Simulation summary

Q: What does DFT-PBEsol give for GeSnSiC3 (P1)?
A: The volume of the conventional unit cell is 154.1 Å³ and the number of atoms in the cell is 12.

Q: What does DFT (LDA) give for tungsten molybdenum sulfide (WMoS$_4$) (No. 187)?
A: The volume of the conventional unit cell is 102.0 Å³ and the number of formula units Z is 1.

Task: estimate the HSE06+D3(BJ) result for NbMoSSe$_3$ (No. 156).
Answer: volume of the conventional unit cell (6 atoms) 114.0 Å³

Task: estimate the r²SCAN+rVV10 result for HfSi$_6$C$_2$Ge$_5$ (No. 160).
Answer: volume of the conventional unit cell (hexagonal axes) 783.9 Å³ and number of atoms in the cell 42

Q: What does PET-OMat-S (machine-learned potential) give for Y4ZnGa3 (P4/mmm)?
A: The volume of the conventional unit cell is 182.6 Å³, the number of atoms in the cell is 8 and the volume per atom is 22.83 Å³.

Task: estimate the DFT-PBEsol result for Pb$_4$GeSe$_3$Te$_2$ (No. 166).
Answer: volume of the conventional unit cell (hexagonal axes) 863.6 Å³ and number of atoms in the cell 30

Q: What does DFT-PBEsol give for Li$_4$C$_2$PN$_3$ (No. 38)?
A: The volume of the conventional unit cell (20 atoms) is 287.3 Å³.

Q: What does Hartree-Fock give for strontium gallium aluminum sulfide (SrGaAlS$_4$) (No. 125)?
A: The volume of the conventional unit cell is 368.6 Å³ and the number of atoms in the cell is 14.

Q: What does DFT-PBEsol give for thulium lead silicide (Tm$_3$PbSi) (No. 221)?
A: The volume of the conventional unit cell (5 atoms) is 151.8 Å³ and the volume per atom is 30.35 Å³.

Q: What does DFT (r2SCAN) give for actinium bismuth protactinium oxide (AcBiPa$_2$O$_8$) (No. 47)?
A: The volume of the conventional unit cell is 170.5 Å³ and the number of atoms in the cell is 12.

Task: estimate the hybrid DFT (HSE06) result for gold gallium oxide (AuGaO$_2$) (No. 194).
Answer: volume of the conventional unit cell 96.35 Å³ and number of atoms in the cell 8

Task: estimate the r²SCAN+rVV10 result for terbium nickel bromide (Tb$_6$NiBr$_{10}$) (No. 2).
Answer: volume of the conventional unit cell 517.8 Å³ and number of atoms in the cell 17

Task: estimate the BEEF-vdW result for WCu2 (I4/mmm).
Answer: volume of the conventional unit cell 81.44 Å³, number of formula units Z 2 and volume per atom 13.57 Å³

Task: estimate the r²SCAN+U result for lithium nickel aluminum oxide (LiNi$_3$AlO$_5$) (No. 12).
Answer: volume of the conventional unit cell 348.0 Å³, number of formula units Z 4 and volume per atom 8.700 Å³

Q: What does r²SCAN+U give for yttrium nickel tungsten oxide (YNiWO$_6$) (No. 33)?
A: The volume of the conventional unit cell is 405.7 Å³, the number of atoms in the cell is 36 and the volume per atom is 11.27 Å³.

Task: estimate the DFT-PBEsol result for ordered Cd$_{0.8}$Hg$_{0.2}$Se$_{0.2}$Te$_{0.8}$ (No. 44).
Answer: volume of the conventional unit cell (20 atoms) 659.8 Å³ and volume per atom 32.99 Å³

Task: estimate the rev-vdW-DF2 result for PbSc2S4 (R-3m).
Answer: volume of the conventional unit cell (hexagonal axes) 478.9 Å³, number of formula units Z 3 and volume per atom 22.81 Å³

Q: What does DFT (r2SCAN) give for intermetallic La$_2$Ir (No. 164)?
A: The volume of the conventional unit cell (Z = 1) is 106.8 Å³ and the volume per atom is 35.61 Å³.

Q: What does hybrid DFT (HSE06) give for tantalum cobalt silicide (TaCoSi) (No. 216)?
A: The volume of the conventional unit cell is 173.0 Å³ and the number of formula units Z is 4.

Task: estimate the r²SCAN+rVV10 result for LiCu$_4$Mg$_9$BeAl$_5$Te$_{20}$ (No. 82).
Answer: volume of the conventional unit cell 2377 Å³, number of formula units Z 2 and volume per atom 29.71 Å³

Task: estimate the r²SCAN+rVV10 result for Ti2Cd2B3 (Cmcm).
Answer: volume of the conventional unit cell (Z = 4) 349.7 Å³

Q: What does PET-MAD-S 1.6+D3(BJ) (machine-learned potential) give for Al$_7$P$_2$Sb$_5$ (No. 160)?
A: The volume of the conventional unit cell (hexagonal axes, 42 atoms) is 1108 Å³.

Task: estimate the DFT-PBEsol result for YScCO (C2/m).
Answer: volume of the conventional unit cell 242.0 Å³ and number of atoms in the cell 16

Task: estimate the DFT-PBEsol result for ordered AlSe$_{0.25}$S$_{0.75}$ (No. 6).
Answer: volume of the conventional unit cell 187.8 Å³ and number of atoms in the cell 8

Task: estimate the DFT (r2SCAN) result for BaSc$_2$Se$_4$O$_{12}$ (No. 2).
Answer: volume of the conventional unit cell (19 atoms) 301.7 Å³ and volume per atom 15.88 Å³

Task: estimate the DFT-PBEsol result for MnP-type PtGe.
Answer: volume of the conventional unit cell 128.9 Å³, number of formula units Z 4 and volume per atom 16.11 Å³

Task: estimate the PET-MAD-S 1.6 (machine-learned potential) result for scandium gold oxide (ScAuO$_2$) (No. 194).
Answer: volume of the conventional unit cell (8 atoms) 110.9 Å³

Task: estimate the r²SCAN+rVV10 result for cadmium zinc beryllium telluride (Cd$_2$ZnBe$_7$Te$_{10}$) (No. 115).
Answer: volume of the conventional unit cell 505.6 Å³, number of formula units Z 1 and volume per atom 25.28 Å³

Q: What does r²SCAN+rVV10 give for Cd$_2$AsSe$_4$F (No. 60)?
A: The volume of the conventional unit cell is 1502 Å³ and the number of formula units Z is 8.

Q: What does r²SCAN+rVV10 give for PoO$_2$ (No. 225)?
A: The volume of the conventional unit cell (Z = 4) is 160.8 Å³.

Q: What does DFT (r2SCAN) give for hafnium indium carbide (Hf$_4$InC$_3$) (No. 194)?
A: The volume of the conventional unit cell is 241.0 Å³, the number of atoms in the cell is 16 and the volume per atom is 15.06 Å³.

Task: estimate the HSE06+D3 result for Li$_2$Ca$_5$(CO$_3$)$_6$·2H$_2$O (No. 14).
Answer: volume of the conventional unit cell (74 atoms) 820.7 Å³